First-principles data

Within r2SCAN+rVV10, Ga2UO6 in P-31m is found to have a net magnetic moment of 0.00 μB/formula unit.
Within r2SCAN+U, CoMn$_2$WO$_6$ in R3 is found to have a magnetic moment per formula unit of 0.00 μB.
Within r2SCAN, Cs$_8$W$_3$TeO$_{16}$ in Pm is found to have a net moment of 0.00 μB per formula unit.
Fe5Ge in Cmmm was studied in r2SCAN, where its net magnetic moment equals 13.09 μB/formula unit.
K$_2$MgPuO$_6$ in Fm$\bar{3}$m was studied in r2SCAN, where its net moment per formula unit equals 0.00 μB.
Within r2SCAN+rVV10, RaGe$_2$Br$_6$ in P4/mmm is found to have a total spin moment of 0.00 μB per formula unit.
Within HSE06, chalcostibite CuSbS$_2$ in Pnma is found to have a net magnetic moment of 0.00 μB/formula unit.
Fe$_2$PtCo in Pmm2 was studied in PW91 (remark: another spin order may be lower), where its total magnetic moment equals 7.23 μB/formula unit.
Within r2SCAN+rVV10, C$_4$H$_{12}$Cu$_3$N$_{20}$ in P$\bar{1}$ is found to have a net moment per formula unit of 0.00 μB.
RbTl$_3$O$_5$ in Pnma was studied in r2SCAN, where its net moment equals 0.00 μB per formula unit.
NaPdPaTe3 in Cmcm was studied in r2SCAN+rVV10, where its net magnetic moment equals 0.00 μB/formula unit.
Within r2SCAN, Ca$_2$In$_2$O$_5$ in Pnma is found to have a net magnetic moment of 0.00 μB/formula unit.